Simulation summary

| Compound | Space group | Case | Functional | Remark | Formation enthalpy [eV atom⁻¹] | lab value |
|---|---|---|---|---|---|---|
| trigonal Ba<sub>4</sub>La<sub>2</sub>SiTe<sub>5</sub> | P-3m1, no. 164 | - | r²SCAN+rVV10 | - | -1.82 | - |
| triclinic barium bisulfide | P-1, no. 2 | - | r²SCAN+rVV10 | - | -1.11 | - |
| rhombohedral K<sub>2</sub>SiH<sub>7</sub> | R-3m, no. 166 | - | DFT-PBE | - | -0.13 | - |
| suredaite (PbSnS<sub>3</sub>) | - | - | DFT-r2SCAN | - | -0.57 | - |
| tetragonal Ge<sub>3</sub>Si | P-4m2, no. 115 | - | SevenNet-l3i5 (machine-learned potential) | - | 0.00 | - |
| Hf2AsTe4Br | Pmm2 | - | rev-vdW-DF2 | - | -0.55 | - |
| tetragonal Lu<sub>3</sub>SbN | I4<sub>1</sub>/amd, no. 141 | - | DFT-r2SCAN | - | -1.22 | - |
| TmNi2Sn | P63/mmc | - | DFT-r2SCAN | - | -0.54 | - |
| orthorhombic Fe<sub>2</sub>Sn<sub>3</sub>Sb | Fmm2, no. 42 | - | DFT-PBE | - | 0.05 | - |
| ThMg2Sn2 | P-3m1 | - | r²SCAN+rVV10 | - | -0.43 | - |
| MoCoAgCu | F-43m | - | DFT-PBEsol | - | 0.41 | - |
| cubic U<sub>3</sub>Ni<sub>3</sub>Bi<sub>4</sub> | I-43d, no. 220 | - | DFT-PBEsol | - | -0.09 | - |
| tetragonal PbVO<sub>4</sub> | I4<sub>1</sub>/amd, no. 141 | - | DFT-r2SCAN | - | -1.87 | - |
| orthorhombic Ca<sub>2</sub>YAgSe<sub>4</sub> | Cmmm, no. 65 | - | r²SCAN+rVV10 | - | -1.86 | - |
| tetragonal aluminum thiophosphate | I-4, no. 82 | - | SCAN | - | -0.72 | - |
| tetragonal copper chromate | P4/nmm, no. 129 | - | r²SCAN+U | - | -1.30 | - |
| B2 CaPd | - | - | DFT-r2SCAN | - | -0.66 | - |
| defect chalcopyrite zinc thiogallate | I-4, no. 82 | - | DFT-HSE06 | - | -0.87 | - |
| RbSrAlF6 | P3m1 | - | DFT-HSE06 | - | -3.64 | - |
| LiOs2Be7Si2 | R3m | - | DFT-r2SCAN | - | -0.32 | - |
| Cu3ZnScS4 | P1 | no spin | DFT-r2SCAN | - | -0.90 | - |
| NaCl-type cadmium selenide | - | - | r²SCAN+rVV10 | - | -0.67 | CdSe (P63mc): formation enthalpy = -32.6 kcal/mol (300 K) |
| triclinic HP<sub>2</sub>O<sub>2</sub>F<sub>3</sub> | P-1, no. 2 | - | r²SCAN+D4 | - | -1.97 | - |
| tetragonal SrCa<sub>2</sub>Cd<sub>2</sub> | P4/mbm, no. 127 | - | DFT-r2SCAN | - | -0.27 | - |
| cubic LuAc<sub>2</sub>AlO<sub>6</sub> | Fm-3m, no. 225 | - | DFT-r2SCAN | - | -3.62 | - |
| monoclinic BiSbSe<sub>2</sub>Te | C2/m, no. 12 | - | vdW-DF-cx | doubtful: it includes the strain energy of another functional's geometry | -0.27 | - |
| tetragonal NbRh | P4/mmm, no. 123 | - | r²SCAN+rVV10 | doubtful: it includes the strain energy of another functional's geometry | -0.46 | - |
| orthorhombic K<sub>3</sub>PdCl<sub>5</sub> | Pnma, no. 62 | - | r²SCAN+rVV10 | - | -1.78 | - |
| UNiSi | Pnma | - | DFT-r2SCAN | - | -0.55 | - |
| cubic Li<sub>4</sub>MgTe<sub>3</sub> | P-43m, no. 215 | - | r²SCAN+rVV10 | - | -0.81 | - |
| hexagonal Tl<sub>3</sub>Hf<sub>2</sub>Br<sub>9</sub> | P6<sub>3</sub>/m, no. 176 | - | rev-vdW-DF2 | - | -1.12 | - |
| rhombohedral Al<sub>2</sub>SnAs<sub>2</sub>Te | R3m, no. 160 | spin-unpolarized | DFT-r2SCAN | - | -0.37 | - |